compound, symmetry, theory, M_tot per f.u. [μ_B]
ScVWO7 (scandium vanadium tungsten oxide), R-3m, r2SCAN+rVV10, 0.00